Formula  Space group  Functional  Remark  Total spin moment per formula unit [μB]
RbPt5Ge2  P4/mmm  GGA-PBEsol  -  0.00
Fe5O2F8  P2_1  PBE+U  -  0.00
Hf4Hg3PbN2  P-3m1  r²SCAN  -  0.00
karelianite (vanadium sesquioxide)  -  AM05  other calculations of this phase find no net moment  2.44
RbCuInF6  P-31m  GGA-PBEsol  another spin order may be lower  1.15
AcCr4Am3O12  Pm  r²SCAN+U  -  18.0
BaHgSbP  P4/nmm  r²SCAN+rVV10  -  0.00
cadmium sulfide (CdS)  R3m  r²SCAN  -  0.00
LaBiPdS5  Pmc21  r²SCAN+rVV10  -  0.00
thallium metavanadate (TlVO3)  Pbcm  GGA-PBEsol  -  0.00
BaPtBi  P6_3/mmc  GGA-PBEsol  -  0.00
Cu2TiBr6  C2/m  r²SCAN+rVV10  -  0.00